kagome Fe3Sn2 was studied in r²SCAN, where its isochoric heat capacity (50 K) equals 37.0 J/(mol K), its isochoric heat capacity (100 K) equals 82.0 J/(mol K), its isochoric heat capacity (200 K) equals 111.0 J/(mol K), its isochoric heat capacity (298 K) equals 118.0 J/(mol K), its isochoric heat capacity (600 K) equals 123.0 J/(mol K) and its isochoric heat capacity (1000 K) equals 124.0 J/(mol K).

Within r²SCAN+U, Ca2TiNbO6 [P21/m, no. 11] is found to have an isochoric heat capacity (50 K) of 21 J/(mol K), an isochoric heat capacity (100 K) of 76 J/(mol K), an isochoric heat capacity (200 K) of 157 J/(mol K), an isochoric heat capacity (298 K) of 197 J/(mol K), an isochoric heat capacity (600 K) of 234 J/(mol K) and an isochoric heat capacity (1000 K) of 243 J/(mol K).

Within r²SCAN+U, NiTeO4 [P21/c, no. 14] is found to have an isochoric heat capacity (50 K) of 10.8 J/(mol K), an isochoric heat capacity (100 K) of 39.6 J/(mol K), an isochoric heat capacity (200 K) of 84.0 J/(mol K), an isochoric heat capacity (298 K) of 109.2 J/(mol K), an isochoric heat capacity (600 K) of 136.8 J/(mol K) and an isochoric heat capacity (1000 K) of 144.6 J/(mol K).

Within r²SCAN, calcium-ferrite-type CaGa2O4 is found to have an isochoric heat capacity (50 K) of 10.5 J/(mol K), an isochoric heat capacity (100 K) of 44.8 J/(mol K), an isochoric heat capacity (200 K) of 104.3 J/(mol K), an isochoric heat capacity (298 K) of 134.4 J/(mol K), an isochoric heat capacity (600 K) of 162.4 J/(mol K) and an isochoric heat capacity (1000 K) of 170.1 J/(mol K).

Within r²SCAN, CeRhAs [Pnma] is found to have an isochoric heat capacity (50 K) of 33.0 J/(mol K), an isochoric heat capacity (100 K) of 55.8 J/(mol K), an isochoric heat capacity (200 K) of 68.7 J/(mol K), an isochoric heat capacity (298 K) of 72.0 J/(mol K), an isochoric heat capacity (600 K) of 74.1 J/(mol K) and an isochoric heat capacity (1000 K) of 74.7 J/(mol K).

Within r²SCAN+rVV10, PbZrO3 [R-3, no. 148] is found to have an isochoric heat capacity (50 K) of 26.0 J/(mol K), an isochoric heat capacity (100 K) of 51.0 J/(mol K), an isochoric heat capacity (200 K) of 85.0 J/(mol K), an isochoric heat capacity (298 K) of 102.0 J/(mol K), an isochoric heat capacity (600 K) of 118.0 J/(mol K) and an isochoric heat capacity (1000 K) of 122.0 J/(mol K).

ErCrO4 [I4122] was studied in r²SCAN+U, where its isochoric heat capacity (50 K) equals 18.6 J/(mol K), its isochoric heat capacity (100 K) equals 52.2 J/(mol K), its isochoric heat capacity (200 K) equals 92.4 J/(mol K), its isochoric heat capacity (298 K) equals 112.2 J/(mol K), its isochoric heat capacity (600 K) equals 136.8 J/(mol K) and its isochoric heat capacity (1000 K) equals 144.6 J/(mol K).

Within r²SCAN, Pr3Sb5O12 [I-43m, no. 217] is found to have an isochoric heat capacity (50 K) of 94 J/(mol K), an isochoric heat capacity (100 K) of 208 J/(mol K), an isochoric heat capacity (200 K) of 342 J/(mol K), an isochoric heat capacity (298 K) of 408 J/(mol K), an isochoric heat capacity (600 K) of 472 J/(mol K) and an isochoric heat capacity (1000 K) of 488 J/(mol K).

Within r²SCAN, Cr3SnN [P-4m2, no. 115] is found to have an isochoric heat capacity (50 K) of 27.0 J/(mol K), an isochoric heat capacity (100 K) of 64.5 J/(mol K), an isochoric heat capacity (200 K) of 97.0 J/(mol K), an isochoric heat capacity (298 K) of 109.5 J/(mol K), an isochoric heat capacity (600 K) of 120.5 J/(mol K) and an isochoric heat capacity (1000 K) of 123.0 J/(mol K).

Au2SnF8 [P-1, no. 2] was studied in r²SCAN+rVV10, where its isochoric heat capacity (50 K) equals 63 J/(mol K), its isochoric heat capacity (100 K) equals 128 J/(mol K), its isochoric heat capacity (200 K) equals 197 J/(mol K), its isochoric heat capacity (298 K) equals 230 J/(mol K), its isochoric heat capacity (600 K) equals 261 J/(mol K) and its isochoric heat capacity (1000 K) equals 270 J/(mol K).

Co6Al5Si [Cmmm] was studied in r²SCAN, where its isochoric heat capacity (50 K) equals 19 J/(mol K), its isochoric heat capacity (100 K) equals 102 J/(mol K), its isochoric heat capacity (200 K) equals 214 J/(mol K), its isochoric heat capacity (298 K) equals 256 J/(mol K), its isochoric heat capacity (600 K) equals 288 J/(mol K) and its isochoric heat capacity (1000 K) equals 295 J/(mol K).

AgPS3 [C2/m] was studied in r²SCAN, where its isochoric heat capacity (50 K) equals 39.0 J/(mol K), its isochoric heat capacity (100 K) equals 66.5 J/(mol K), its isochoric heat capacity (200 K) equals 95.0 J/(mol K), its isochoric heat capacity (298 K) equals 108.0 J/(mol K), its isochoric heat capacity (600 K) equals 120.0 J/(mol K) and its isochoric heat capacity (1000 K) equals 123.0 J/(mol K).

K2YF5 [Pnma, no. 62] was studied in r²SCAN, where its isochoric heat capacity (50 K) equals 41.6 J/(mol K), its isochoric heat capacity (100 K) equals 102.4 J/(mol K), its isochoric heat capacity (200 K) equals 160.0 J/(mol K), its isochoric heat capacity (298 K) equals 179.2 J/(mol K), its isochoric heat capacity (600 K) equals 194.4 J/(mol K) and its isochoric heat capacity (1000 K) equals 197.6 J/(mol K).

Within r²SCAN+rVV10, ZnSnSbP [I212121, no. 24] is found to have an isochoric heat capacity (50 K) of 33.6 J/(mol K), an isochoric heat capacity (100 K) of 62.8 J/(mol K), an isochoric heat capacity (200 K) of 86.4 J/(mol K), an isochoric heat capacity (298 K) of 93.2 J/(mol K), an isochoric heat capacity (600 K) of 98.0 J/(mol K) and an isochoric heat capacity (1000 K) of 99.2 J/(mol K).

HoBi2O4Br [P4/mmm, no. 123] was studied in r²SCAN, where its isochoric heat capacity (50 K) equals 52.8 J/(mol K), its isochoric heat capacity (100 K) equals 96.8 J/(mol K), its isochoric heat capacity (200 K) equals 147.2 J/(mol K), its isochoric heat capacity (298 K) equals 170.4 J/(mol K), its isochoric heat capacity (600 K) equals 191.2 J/(mol K) and its isochoric heat capacity (1000 K) equals 196.8 J/(mol K).

Within r²SCAN, CaAg2Ge2 [I4/mmm, no. 139] is found to have an isochoric heat capacity (50 K) of 52.5 J/(mol K), an isochoric heat capacity (100 K) of 94.0 J/(mol K), an isochoric heat capacity (200 K) of 115.0 J/(mol K), an isochoric heat capacity (298 K) of 120.5 J/(mol K), an isochoric heat capacity (600 K) of 123.5 J/(mol K) and an isochoric heat capacity (1000 K) of 124.5 J/(mol K).

YNi3AuB [P6/mmm, no. 191] was studied in r²SCAN, where its isochoric heat capacity (50 K) equals 35.4 J/(mol K), its isochoric heat capacity (100 K) equals 81.6 J/(mol K), its isochoric heat capacity (200 K) equals 117.6 J/(mol K), its isochoric heat capacity (298 K) equals 132.0 J/(mol K), its isochoric heat capacity (600 K) equals 144.6 J/(mol K) and its isochoric heat capacity (1000 K) equals 147.6 J/(mol K).

Within r²SCAN+U, Be3Mn4Si3O12Se [P-43n, no. 218] is found to have an isochoric heat capacity (50 K) of 53 J/(mol K), an isochoric heat capacity (100 K) of 150 J/(mol K), an isochoric heat capacity (200 K) of 285 J/(mol K), an isochoric heat capacity (298 K) of 375 J/(mol K), an isochoric heat capacity (600 K) of 501 J/(mol K) and an isochoric heat capacity (1000 K) of 545 J/(mol K).

V3PN [Cmcm] was studied in r²SCAN, where its isochoric heat capacity (50 K) equals 10.5 J/(mol K), its isochoric heat capacity (100 K) equals 40.5 J/(mol K), its isochoric heat capacity (200 K) equals 81.5 J/(mol K), its isochoric heat capacity (298 K) equals 100.5 J/(mol K), its isochoric heat capacity (600 K) equals 117.5 J/(mol K) and its isochoric heat capacity (1000 K) equals 122.0 J/(mol K).

garnet-type Na3Li3Sc2F12 was studied in r²SCAN, where its isochoric heat capacity (50 K) equals 76 J/(mol K), its isochoric heat capacity (100 K) equals 204 J/(mol K), its isochoric heat capacity (200 K) equals 350 J/(mol K), its isochoric heat capacity (298 K) equals 416 J/(mol K), its isochoric heat capacity (600 K) equals 474 J/(mol K) and its isochoric heat capacity (1000 K) equals 490 J/(mol K).

K2Zn(SeO3)2 [R-3m, no. 166] was studied in r²SCAN, where its isochoric heat capacity (50 K) equals 59 J/(mol K), its isochoric heat capacity (100 K) equals 128 J/(mol K), its isochoric heat capacity (200 K) equals 190 J/(mol K), its isochoric heat capacity (298 K) equals 221 J/(mol K), its isochoric heat capacity (600 K) equals 256 J/(mol K) and its isochoric heat capacity (1000 K) equals 267 J/(mol K).

MnTiO3 [Cmcm, no. 63] was studied in r²SCAN+U, where its isochoric heat capacity (50 K) equals 15.5 J/(mol K), its isochoric heat capacity (100 K) equals 41.0 J/(mol K), its isochoric heat capacity (200 K) equals 76.5 J/(mol K), its isochoric heat capacity (298 K) equals 95.0 J/(mol K), its isochoric heat capacity (600 K) equals 115.0 J/(mol K) and its isochoric heat capacity (1000 K) equals 121.0 J/(mol K). In the lab, MnTiO3 (R-3) shows a heat capacity of 99.82 J/(mol K) (298 K).

ScCo3C [Pm-3m, no. 221] was studied in r²SCAN, where its isochoric heat capacity (50 K) equals 17.5 J/(mol K), its isochoric heat capacity (100 K) equals 56.0 J/(mol K), its isochoric heat capacity (200 K) equals 90.5 J/(mol K), its isochoric heat capacity (298 K) equals 104.5 J/(mol K), its isochoric heat capacity (600 K) equals 118.5 J/(mol K) and its isochoric heat capacity (1000 K) equals 122.5 J/(mol K).

Within r²SCAN+rVV10, BaSr2As4 [Fdd2, no. 43] is found to have an isochoric heat capacity (50 K) of 78.4 J/(mol K), an isochoric heat capacity (100 K) of 135.1 J/(mol K), an isochoric heat capacity (200 K) of 162.4 J/(mol K), an isochoric heat capacity (298 K) of 168.7 J/(mol K), an isochoric heat capacity (600 K) of 172.9 J/(mol K) and an isochoric heat capacity (1000 K) of 174.3 J/(mol K).

Sr3Ga3NbSi2O14 [P321, no. 150] was studied in r²SCAN, where its isochoric heat capacity (50 K) equals 76 J/(mol K), its isochoric heat capacity (100 K) equals 189 J/(mol K), its isochoric heat capacity (200 K) equals 334 J/(mol K), its isochoric heat capacity (298 K) equals 416 J/(mol K), its isochoric heat capacity (600 K) equals 520 J/(mol K) and its isochoric heat capacity (1000 K) equals 552 J/(mol K).

Within r²SCAN, SrMgZnF6 [P-31c, no. 163] is found to have an isochoric heat capacity (50 K) of 38.7 J/(mol K), an isochoric heat capacity (100 K) of 95.4 J/(mol K), an isochoric heat capacity (200 K) of 164.7 J/(mol K), an isochoric heat capacity (298 K) of 192.6 J/(mol K), an isochoric heat capacity (600 K) of 216.0 J/(mol K) and an isochoric heat capacity (1000 K) of 221.4 J/(mol K).

Within r²SCAN+U, kanonaite (MnAlSiO5) is found to have an isochoric heat capacity (50 K) of 8.8 J/(mol K), an isochoric heat capacity (100 K) of 38.4 J/(mol K), an isochoric heat capacity (200 K) of 92.8 J/(mol K), an isochoric heat capacity (298 K) of 128.8 J/(mol K), an isochoric heat capacity (600 K) of 174.4 J/(mol K) and an isochoric heat capacity (1000 K) of 189.6 J/(mol K).

Within r²SCAN, SnGeO4 [Cmmm] is found to have an isochoric heat capacity (50 K) of 9.6 J/(mol K), an isochoric heat capacity (100 K) of 36.0 J/(mol K), an isochoric heat capacity (200 K) of 80.4 J/(mol K), an isochoric heat capacity (298 K) of 106.8 J/(mol K), an isochoric heat capacity (600 K) of 135.6 J/(mol K) and an isochoric heat capacity (1000 K) of 144.6 J/(mol K).

Within r²SCAN, Ba2ScAsO6 [Fm-3m, no. 225] is found to have an isochoric heat capacity (50 K) of 27 J/(mol K), an isochoric heat capacity (100 K) of 82 J/(mol K), an isochoric heat capacity (200 K) of 161 J/(mol K), an isochoric heat capacity (298 K) of 199 J/(mol K), an isochoric heat capacity (600 K) of 235 J/(mol K) and an isochoric heat capacity (1000 K) of 244 J/(mol K).

Within r²SCAN+U, CuCo2(PO4)2 [P-1, no. 2] is found to have an isochoric heat capacity (50 K) of 30 J/(mol K), an isochoric heat capacity (100 K) of 88 J/(mol K), an isochoric heat capacity (200 K) of 169 J/(mol K), an isochoric heat capacity (298 K) of 217 J/(mol K), an isochoric heat capacity (600 K) of 283 J/(mol K) and an isochoric heat capacity (1000 K) of 308 J/(mol K).

SrAlSi [P-6m2, no. 187] was studied in r²SCAN, where its isochoric heat capacity (50 K) equals 21.0 J/(mol K), its isochoric heat capacity (100 K) equals 43.2 J/(mol K), its isochoric heat capacity (200 K) equals 61.5 J/(mol K), its isochoric heat capacity (298 K) equals 68.1 J/(mol K), its isochoric heat capacity (600 K) equals 72.9 J/(mol K) and its isochoric heat capacity (1000 K) equals 74.1 J/(mol K).

Within r²SCAN, CuIrSiS4 [Imma, no. 74] is found to have an isochoric heat capacity (50 K) of 22.4 J/(mol K), an isochoric heat capacity (100 K) of 65.8 J/(mol K), an isochoric heat capacity (200 K) of 125.3 J/(mol K), an isochoric heat capacity (298 K) of 149.1 J/(mol K), an isochoric heat capacity (600 K) of 167.3 J/(mol K) and an isochoric heat capacity (1000 K) of 172.2 J/(mol K).